DFT results

Within r2SCANh, Lu1 O48 Pb16 Sb8 Tm7 in C2, no. 5 is found to have a crystal density of 9.49 g/cm³ and a formation energy with respect to competing phases of 23 meV atom⁻¹.

Hf5 N4 in R3̄m, no. 166 was studied in DFT-r2SCAN (remark: elastically unstable), where its crystal density equals 13.6 g/cm³.

C6H9GaF3NO in P21/c was studied in r2SCAN+D3(BJ), where its crystal density equals 1.970 g/cm³, its avg. NN distance r_NN equals 1.225 angstrom, its unit-cell parameter a equals 7.709 angstrom, its lattice parameter β (conventional cell) equals 91.45 degrees and its average nearest-neighbor distance at the 4-coordinate Ga site equals 1.838 angstrom.

Cr8B in Cmcm was studied in DFT-r2SCAN, where its crystal density equals 6.50 g/cm³, its formation energy with respect to competing phases equals 100 meV atom⁻¹, its atomisation energy per atom equals 3.78 eV/atom and its electronic density of states at the Fermi level N(E_F) equals 0.10 per eV per atom.